Boltzmann equation in the hybrid HSE06 predicts that AgInGeSe4 in I-4 has a share of the lattice thermal conductivity that is tunnelling between modes at 300 K by the Boltzmann equation in HSE06 of 2.70 %, a ratio of the best direction's lattice thermal conductivity to the worst's at 300 K by the Boltzmann equation in HSE06 of 1.01, a lattice thermal conductivity in its worst direction at 300 K by the Boltzmann equation in HSE06 of 2.32 W/(m K), a mean width of the phonons, as a share of their frequency, at 300 K by the Boltzmann equation in HSE06 of 2.24 %, a mean lattice thermal conductivity at 300 K by the Boltzmann equation in HSE06 of 2.33 W/(m K) and a mean lattice thermal conductivity in HSE06 at 300 K in grains of 20 nm of 0.694 W/(m K).

Boltzmann equation in the hybrid HSE06 gives triclinic Mg2B2O5 a share of the lattice thermal conductivity that is tunnelling between modes at 300 K by the Boltzmann equation in HSE06 of 6.05 %, a ratio of the best direction's lattice thermal conductivity to the worst's at 300 K by the Boltzmann equation in HSE06 of 1.50, a lattice thermal conductivity in its worst direction at 300 K by the Boltzmann equation in HSE06 of 7.47 W/(m K), a mean width of the phonons, as a share of their frequency, at 300 K by the Boltzmann equation in HSE06 of 1.49 %, a mean lattice thermal conductivity at 300 K by the Boltzmann equation in HSE06 of 9.45 W/(m K) and a mean lattice thermal conductivity in HSE06 at 300 K in grains of 20 nm of 4.49 W/(m K).

Boltzmann equation in the hybrid HSE06 predicts that MgNi4O8 in R-3m has a share of the lattice thermal conductivity that is tunnelling between modes at 300 K by the Boltzmann equation in HSE06 of 1.11 % and a mean width of the phonons, as a share of their frequency, at 300 K by the Boltzmann equation in HSE06 of 0.71 %.

Boltzmann equation in the hybrid HSE06 predicts that Ba2Hf7O16 in R-3 has a share of the lattice thermal conductivity that is tunnelling between modes at 300 K by the Boltzmann equation in HSE06 of 14.29 %, a ratio of the best direction's lattice thermal conductivity to the worst's at 300 K by the Boltzmann equation in HSE06 of 1.48, a lattice thermal conductivity in HSE06 at 300 K in the worst direction of 3.99 W/(m K), a mean width of the phonons, as a share of their frequency, at 300 K by the Boltzmann equation in HSE06 of 2.74 % and a mean lattice thermal conductivity at 300 K by the Boltzmann equation in HSE06 of 4.62 W/(m K).

Boltzmann equation in the hybrid HSE06 predicts that MnAs2O6 in P-31m has a share of the lattice thermal conductivity that is tunnelling between modes at 300 K by the Boltzmann equation in HSE06 of 2.00 % and a mean width of the phonons, as a share of their frequency, in HSE06 at 300 K of 1.0 %.

Boltzmann equation in the hybrid HSE06 predicts that CuBTeSe in Cc has a share of the lattice thermal conductivity that is tunnelling between modes at 300 K by the Boltzmann equation in HSE06 of 1.62 %, a ratio of the best direction's lattice thermal conductivity to the worst's at 300 K by the Boltzmann equation in HSE06 of 1.11, a lattice thermal conductivity in its worst direction at 300 K by the Boltzmann equation in HSE06 of 6.86 W/(m K), a mean width of the phonons, as a share of their frequency, at 300 K by the Boltzmann equation in HSE06 of 1.34 % and a mean lattice thermal conductivity in HSE06 at 300 K of 7.14 W/(m K).